Calculated properties

| Compound | Space group | Theory | Result |
|---|---|---|---|
| trigonal AlGaN$_{2}$ | P3m1 | PBE+D3(BJ) | unit cell volume 44.93 Å³; number of formula units Z 1 |
| monoclinic W$_{2}$CaO$_{6}$ | C2/m | r²SCAN+U | volume of the conventional unit cell 238.3 Å³; number of atoms in the cell 18 |
| cubic Al$_{8}$Ru$_{3}$FeTi$_{4}$ | P$\bar{4}$3m | HSE06 | unit cell volume 222.1 Å³; number of formula units Z 1 |
| rhombohedral Ga$_{6}$NP$_{4}$As | R3 | GFN1-xTB (tight binding) | unit-cell volume (hexagonal axes, Z = 3) 754.8 Å³ |
| trigonal Ga$_{6}$SeTe$_{8}$ | P3m1 | r²SCAN+rVV10 | conventional cell volume 393.0 Å³; number of formula units Z 1; volume per atom 26.20 Å³ |
| monoclinic Ga$_{3}$In$_{5}$P$_{4}$Sb$_{4}$ | Pm | MACE-MPA-0 (machine-learned potential) | cell volume V (16 atoms) 461.2 Å³; volume per atom 28.82 Å³ |
| Ca7In3O2 | Cmmm | r²SCAN | unit cell volume 568.9 Å³; number of formula units Z 2; volume per atom 23.70 Å³ |
| As3Sb | Pm | PET-OMAD-S (machine-learned potential) | conventional cell volume 92.35 Å³; number of formula units Z 1 |